Ag₂HgGeSSe₃ in Cm / DFT (r2SCAN) / unit cell volume (16 atoms) 409.2 Å³ / volume per atom 25.57 Å³
In₂GaYTe₆ in P-6m2 / MACE-MPA-0 (machine-learned potential) / cell volume 356.7 Å³ / number of atoms in the cell 10 / volume per atom 35.67 Å³
LiGaI3 in P21/m / DFT-PBE / cell volume 731.6 Å³ / number of formula units Z 4
Hf₂Pd₂In in P4₂/mnm / DFT-PBE / unit cell volume (20 atoms) 385.4 Å³
Cu₂FeF₅ in C2/c / PBE+U / unit cell volume 405.4 Å³ / number of formula units Z 4 / volume per atom 12.67 Å³
half-Heusler LuAuSn / DFT (LDA) / volume of the unit cell 273.6 Å³ / number of formula units Z 4
GeC3O8 in C2 / DFT-PBEsol / cell volume 212.3 Å³ / number of formula units Z 2 / volume per atom 8.846 Å³
Th₃Tl₅ in Cmcm / DFT (r2SCAN) / unit-cell volume (32 atoms) 911.7 Å³